Within r²SCAN, NaAg₂BiO₄ [P2/c, #13] is found to have a volume of the conventional unit cell (Z = 2) of 225.6 Å³.
Re₃Fe [Pm3̄m, #221] was studied in r²SCAN, where its volume of the conventional unit cell (Z = 1) equals 55.56 Å³.
Within r²SCAN, Ti₂N₂Se [P3̄m1, #164] is found to have a volume of the conventional unit cell of 64.18 Å³ and a number of formula units Z of 1.
Tl₃InBrCl₃ [R3m, #160] was studied in r2SCAN+rVV10, where its volume of the conventional unit cell (hexagonal axes) equals 674.6 Å³, its number of atoms in the cell equals 24 and its volume per atom equals 28.11 Å³.
V₅Ru₄Ni [P4/mmm, #123] was studied in PBEsol, where its volume of the conventional unit cell (10 atoms) equals 128.2 Å³.
Within r2SCAN+rVV10, KZnN [P4/nmm] is found to have a volume of the conventional unit cell of 91.02 Å³ and a number of atoms in the cell of 6.
Within PET-OMat-S (machine-learned potential), KAgH₃ [I4/mmm, #139] is found to have a volume of the conventional unit cell of 282.7 Å³, a number of formula units Z of 4 and a volume per atom of 14.14 Å³.
FeRh₂Se₄ [P1̄, #2] was studied in PBEsol, where its volume of the conventional unit cell equals 119.0 Å³, its number of atoms in the cell equals 7 and its volume per atom equals 17.00 Å³.